Computed values

Formula	Symmetry	Method	Result
monoclinic Mn4P3	C2/m	DFT (r2SCAN)	unit-cell volume 369.7 Å³; number of formula units Z 4; volume per atom 13.20 Å³
Ti3MoGa	C2/m	DFT (r2SCAN)	unit cell volume 321.8 Å³; number of formula units Z 4
Ti3InN	Cmmm	AM05	unit cell volume 298.2 Å³; number of formula units Z 4; volume per atom 14.91 Å³
B2 YRh	Pm-3m	DFT-PBE	cell volume 40.59 Å³; number of atoms in the cell 2; volume per atom 20.30 Å³
monoclinic W2ZnMgO8	P2	rSCAN	volume of the unit cell 130.6 Å³; number of atoms in the cell 12
orthorhombic Zn5Ir2Sr	Immm	DFT (r2SCAN)	volume of the unit cell 306.1 Å³; number of atoms in the cell 16; volume per atom 19.13 Å³
tetragonal Rh2ScSi	I4/mmm	DFT (r2SCAN)	unit cell volume 114.5 Å³; number of atoms in the cell 8
trigonal Sn2NbSr2BaO9	P3m1	MACE-MPA-0 (machine-learned potential)	unit cell volume 213.3 Å³; number of formula units Z 1; volume per atom 14.22 Å³
cubic Al2Co	Fm-3m	MACE-MPA-0 (machine-learned potential)	volume of the conventional unit cell 177.8 Å³; number of formula units Z 4; volume per atom 14.82 Å³
HoBi2O4Br	P4/mmm	DFT (r2SCAN)	unit cell volume (Z = 1) 138.2 Å³
Li4Mn(O2)3	R3c	hybrid DFT (HSE06)	unit cell volume (hexagonal axes, 66 atoms) 632.9 Å³
monoclinic SnZrCa2PN3	Pm	DFT (r2SCAN)	unit cell volume 127.7 Å³; number of formula units Z 1
CaY2S3	I4/mmm	DFT (r2SCAN)	unit cell volume 258.5 Å³; number of formula units Z 2
In3BN4	Imm2	DFT (r2SCAN)	conventional cell volume 214.8 Å³; number of atoms in the cell 16; volume per atom 13.43 Å³
TaCu	P4/mmm	DFT (r2SCAN)	unit cell volume (Z = 1) 29.54 Å³
CdHg3Zn4Te8	P3m1	Stillinger-Weber (force field)	unit cell volume 494.8 Å³; number of formula units Z 1